Simulation summary

r²SCAN+rVV10, with faces that a learned potential relaxed and DFT didn't gives triclinic CaSi₂O₅ an energy of formation of a 5 nm nanocrystal based on surface slabs optimised with an ML potential instead of DFT of -3.083 eV per atom.